## Y4Se3S in Pm-3m
revTPSS results
cell volume V (8 atoms): 184.0 Å³

## Ni2Al3Ge in Pnma
DFT (r2SCAN) results
conventional cell volume: 353.5 Å³
number of formula units Z: 4

## Co$_{3}$Sn$_{2}$Ti$_{2}$ in R3m, #160
DFT (r2SCAN) results
unit-cell volume (hexagonal axes, Z = 3): 318.2 Å³

## GdKO$_{3}$Pd in C2/m, #12
DFT (r2SCAN) results
unit-cell volume (24 atoms): 357.6 Å³

## L12 titanium trialuminide
DFT (r2SCAN) results
cell volume (4 atoms): 62.12 Å³
volume per atom: 15.53 Å³

## TaTiMoS6 in P3m1
r²SCAN+D3(BJ) results
volume of the unit cell: 168.2 Å³
number of formula units Z: 1
volume per atom: 18.69 Å³

## F$_{6}$K$_{2}$MgZn in Fm-3m, #225
PET-MAD-S 1.6 (machine-learned potential) results
volume of the unit cell: 515.3 Å³
number of formula units Z: 4
volume per atom: 12.88 Å³

## cotunnite-type SrCl2 in Pnma
CHGNet 0.3.0 (machine-learned potential) results
volume of the conventional unit cell: 326.9 Å³
number of formula units Z: 4